{"compound": "KLaS4", "space_group": "P4/nbm, #125", "method": "r2SCAN+rVV10", "n-type DOS effective mass [mₑ]": 3.2, "300 K effective density of conduction-band states NC [cm⁻³]": 1.4e+20, "E_CB2 − E_CB1 [eV]": 0.23, "mh* [mₑ]": 0.67, "valence band DOS mass [mₑ]": 1.3, "VB effective density of states at room temperature [cm⁻³]": 3.8e+19}
{"compound": "α-Sr2CrO4", "space_group": "I4/mmm", "system": "(001) surface, 18.8 Å film", "method": "r2SCAN+rVV10", "remark": "doubtful: it includes the strain energy of another functional's geometry", "specific surface energy [J/m^2]": 0.9}